Computed values

* BaGaPd$_{2}$Sn in P4/nmm, #129: DFT-r2SCAN spectral width of the hyperbolic regime 0.00 eV, average interband contribution to Im(ε) in the 800–2500 nm range 37
* Ag$_{7}$InZn$_{5}$ in Imm2, #44: DFT-r2SCAN spectral width of the hyperbolic regime 0.00 eV, average interband contribution to Im(ε) in the 800–2500 nm range 59
* HfS$_{2}$Sn in R-3m, #166: DFT-r2SCAN spectral width of the hyperbolic regime 0.14 eV, average interband contribution to Im(ε) in the 800–2500 nm range 12
* AuLa$_{2}$Zn$_{5}$ in Cmcm, #63: DFT-r2SCAN spectral width of the hyperbolic regime 0.00 eV, average interband contribution to Im(ε) in the 800–2500 nm range 52
* AsP$_{2}$Zr$_{3}$ in P6$_{3}$/mmc, #194: DFT-r2SCAN spectral width of the hyperbolic regime 0.00 eV, average interband contribution to Im(ε) in the 800–2500 nm range 40
* ZrTaNb2 in P4/mmm: DFT-r2SCAN spectral width of the hyperbolic regime 0.00 eV, average interband contribution to Im(ε) in the 800–2500 nm range 37
* BaCaNi$_{3}$ in P3m1, #156: r²SCAN+rVV10 spectral width of the hyperbolic regime 0.00 eV, average interband contribution to Im(ε) in the 800–2500 nm range 33
* MgZr$_{2}$ in Cmcm, #63: DFT-r2SCAN spectral width of the hyperbolic regime 0.00 eV, average interband contribution to Im(ε) in the 800–2500 nm range 46
* CuLa$_{2}$Mg$_{4}$Pd in Amm2, #38: DFT-r2SCAN spectral width of the hyperbolic regime 0.00 eV, average interband contribution to Im(ε) in the 800–2500 nm range 39
* MgScZn$_{4}$ in P6/mmm, #191: DFT-r2SCAN spectral width of the hyperbolic regime 0.00 eV, average interband contribution to Im(ε) in the 800–2500 nm range 21
* Ag$_{5}$Ca$_{6}$ in Immm, #71: DFT-r2SCAN spectral width of the hyperbolic regime 0.00 eV, average interband contribution to Im(ε) in the 800–2500 nm range 27
* PdZnZr$_{4}$ in P4/mmm, #123: DFT-r2SCAN spectral width of the hyperbolic regime 0.00 eV, average interband contribution to Im(ε) in the 800–2500 nm range 38
* CaCu5Ga7 in Imm2: DFT-r2SCAN spectral width of the hyperbolic regime 0.00 eV, average interband contribution to Im(ε) in the 800–2500 nm range 55
* AlFeO$_{6}$Sr$_{2}$ in P4/mmm, #123: r²SCAN+U spectral width of the hyperbolic regime 0.02 eV, average interband contribution to Im(ε) in the 800–2500 nm range 4.2
* BiIn$_{5}$Sn$_{2}$ in Pbam, #55: DFT-r2SCAN spectral width of the hyperbolic regime 0.00 eV, average interband contribution to Im(ε) in the 800–2500 nm range 80
* Ba4PdAu3 in Pmm2: DFT-r2SCAN spectral width of the hyperbolic regime 0.00 eV, average interband contribution to Im(ε) in the 800–2500 nm range 15
* RhAgZn4 in C2/m: DFT-r2SCAN spectral width of the hyperbolic regime 0.00 eV, average interband contribution to Im(ε) in the 800–2500 nm range 32
* Te$_{2}$Y in Immm, #71: r²SCAN+rVV10 spectral width of the hyperbolic regime 1.70 eV, average interband contribution to Im(ε) in the 800–2500 nm range 7.3